Calculated properties

Compound & Space group & Case & Method & Remark & Result \\
\hline
spinel Co3O4 & - & - & r2SCAN+rVV10 & - & elastic stiffness constant C33 322 GPa; elastic stiffness constant C44 109 GPa; elastic stiffness constant C66 109 GPa \\
Ge2S3 & Pnma & Ge vacancy, site 4c at 0.05 0.25 0.16, in the growth that favours it most & r2SCAN+rVV10 with HSE06 band edges & further charges may be stable & ΔH_f (E_F = E_VBM + E_g/2) 1.84 eV \\
VWAl & P3m1 & - & DFT-r2SCAN & - & mean atomic volume 14.7 Å³ per atom \\
SiSe2 & P21/c & - & DFT-HSE06 & - & calculated energy band gap of an isolated layer 3.54 eV \\